Computed values

scandium silicide Sc₂Si₃ [Fdd2, No. 43] / r2SCAN / density ρ 3.51 g cm⁻³ / decomposition energy (negative if stable) 89 meV atom⁻¹ / cohesive energy 5.01 eV atom⁻¹ / N(EF) 0.33 per eV per atom
D019 Mn₃Ge / r2SCAN / density ρ 7.21 g cm⁻³
Tl2OsF6 [P-3m1] / r2SCAN / density ρ 7.98 g cm⁻³
mercury magnesium sulfide Hg₂Mg₃S₅ [R3m, No. 160] / r2SCAN / density ρ 4.392 g cm⁻³ / mean NN distance 2.476 Å / a 4.091 Å / unit cell dimension c 49.65 Å / mean bond length between the Mg site and its 4 nearest neighbours 2.466 Å
V₃LiO₃F₇ [P1, No. 1] / r²SCAN+U / density ρ 3.38 g cm⁻³ / decomposition energy (negative if stable) 32 meV atom⁻¹
sodium manganese selenide NaMnSe₂ [I4̄m2, No. 119] / r2SCAN / density ρ 4.125 g cm⁻³ / mean NN distance 2.633 Å / a 3.771 Å / unit cell dimension c 13.35 Å / mean bond length between the Na site and its 8 nearest neighbours 3.211 Å
ZrMn₃Rb₄O₂F₁₀ [P4/mmm, No. 123] / r²SCAN+rVV10 / density ρ 4.58 g cm⁻³ / decomposition energy (negative if stable) 33 meV atom⁻¹ / cohesive energy 4.83 eV atom⁻¹
promethium mercury selenide Pm₂HgSe [P4/mmm, No. 123] / r2SCAN / density ρ 8.37 g cm⁻³ / decomposition energy (negative if stable) 74 meV atom⁻¹ / N(EF) 0.75 per eV per atom
K-Li-Rh-Pb compound KLiRh₂Pb₅ [I4/mcm, No. 140] / r2SCAN / density ρ 9.03 g cm⁻³ / decomposition energy (negative if stable) 63 meV atom⁻¹ / cohesive energy 3.24 eV atom⁻¹ / N(EF) 0.30 per eV per atom
Ag₃PSe₄ [Pmn2₁, No. 31] / r²SCAN+rVV10 / density ρ 5.86 g cm⁻³ / decomposition energy (negative if stable) 15 meV atom⁻¹ / cohesive energy 3.12 eV atom⁻¹
niobium vanadium oxide Nb₅V₄O₁₂ [Pm, No. 6] / r²SCAN+U / density ρ 5.89 g cm⁻³ / decomposition energy (negative if stable) 151 meV atom⁻¹ / N(EF) 0.06 per eV per atom
wolframite-type WMgO₄ / r²SCAN+U / density ρ 6.89 g cm⁻³ / decomposition energy (negative if stable) -100 meV atom⁻¹ [expt.: density 6.89 g/cm³]
hafnium titanium oxide HfTiO₄ [I4₁/a, No. 88] / r2SCAN (remark: elastically unstable) / density ρ 7.57 g cm⁻³ [expt.: HfTiO4 (Pbcn): density 7.21 g/cm³]
DyOCl [P4/nmm, No. 129] / r2SCAN / density ρ 7.08 g cm⁻³ / decomposition energy (negative if stable) 12 meV atom⁻¹
strontium lanthanum iron oxide SrLa₃Fe₄O₁₂ [Pm, No. 6] / r²SCAN+U / density ρ 6.36 g cm⁻³
Pd₂O₅S [I4₁/a, No. 88] / r²SCAN+rVV10 / density ρ 5.66 g cm⁻³ / decomposition energy (negative if stable) 23 meV atom⁻¹ / cohesive energy 4.23 eV atom⁻¹
a-Si₀.₄₅Li₀.₂₉La₀.₁₇B₀.₀₉O₁.₄₄ / r²SCAN+rVV10 (remark: a learned potential made the glass) / density ρ 3.291 g cm⁻³ / modulus of elasticity 69.673 GPa / average cation CN 4.406 / average distance between bonded atoms 1.941 Å / energy of formation -3.007 eV atom⁻¹
MnFe2TcO6 [R3] / r²SCAN+U / density ρ 5.63 g cm⁻³
Ca2MnNbO6 [P21/c] / r²SCAN+U / density ρ 4.61 g cm⁻³
Mn8Fe6Si4Bi5 [Cmmm] / r2SCAN / density ρ 8.59 g cm⁻³ / decomposition energy (negative if stable) 231 meV atom⁻¹ / cohesive energy 3.62 eV atom⁻¹ / N(EF) 0.51 per eV per atom
Cu3TaTe4 [P-43m] / r²SCAN+rVV10 / density ρ 7.13 g cm⁻³ / decomposition energy (negative if stable) -70 meV atom⁻¹ / cohesive energy 4.14 eV atom⁻¹
Mg3MoN4 [P-1] / r2SCAN / density ρ 4.30 g cm⁻³ / cohesive energy 4.42 eV atom⁻¹
BeCsPO₃F₂ [P2₁3, No. 198] / r2SCAN / density ρ 3.44 g cm⁻³ / decomposition energy (negative if stable) -13 meV atom⁻¹ / cohesive energy 5.16 eV atom⁻¹
lanthanum platinum copper antimonide La₂Pt₄CuSb₃ [P4̄m2, No. 115] / r2SCAN / density ρ 11.4 g cm⁻³